Simulation summary

cubic Cs2NaAlF6 [Fm-3m] by PBE → cell volume V (Z = 4) 671.6 Å³
Sr$_{2}$CaPbTe$_{4}$ [P2/m, No. 10] by PBEsol → cell volume V 274.6 Å³, number of formula units Z 1
Cu$_{2}$GaAlTe$_{4}$ [I-4, No. 82] by r2SCAN → cell volume V 437.3 Å³, number of formula units Z 2
Ga5In2As4Sb3 [R3m] by SOGGA11 → cell volume V (hexagonal axes, Z = 3) 1139 Å³
CdHg$_{4}$S$_{3}$Te$_{2}$ [Cm, No. 8] by PBEsol → cell volume V (20 atoms) 572.0 Å³
Sn$_{2}$PtTe$_{6}$ [P-3m1, No. 164] by SCAN+rVV10 → cell volume V (9 atoms) 257.3 Å³
Sr$_{2}$Co$_{2}$ScN$_{3}$ [Pmc2$_{1}$, No. 26] by r2SCAN → cell volume V (Z = 4) 529.9 Å³, volume per atom 16.56 Å³
Cs$_{4}$Si$_{2}$AsP$_{3}$ [Cm, No. 8] by r2SCANh → cell volume V 679.3 Å³, number of formula units Z 2
ZrTa$_{2}$C$_{2}$ [Immm, No. 71] by r2SCAN → cell volume V 139.5 Å³, number of atoms in the cell 10
Ge$_{3}$O$_{5}$ [P1, No. 1] by r2SCAN → cell volume V (Z = 1) 113.6 Å³, volume per atom 14.20 Å³
AuInNI [C2, No. 5] by PET-MAD-S 1.6 (machine-learned potential) → cell volume V 389.9 Å³, number of atoms in the cell 16, volume per atom 24.37 Å³
CaAgSeCl [R-3m] by rVV10 → cell volume V (hexagonal axes) 594.9 Å³, number of atoms in the cell 24
C$_{18}$H$_{22}$P$_{2}$O$_{4}$ [P-1, No. 2] by SevenNet-0+D3(BJ) (machine-learned potential) → cell volume V (Z = 1) 444.3 Å³
CSn$_{5}$ [P3m1, No. 156] by PET-OMat-S (machine-learned potential) → cell volume V 178.1 Å³, number of atoms in the cell 6
BaTiF6 [Cmme] by PBEsol → cell volume V 437.1 Å³, number of atoms in the cell 32
YGa$_{3}$O$_{6}$ [R3, No. 146] by GFN1-xTB (tight binding) → cell volume V (hexagonal axes) 296.6 Å³, number of atoms in the cell 30, volume per atom 9.886 Å³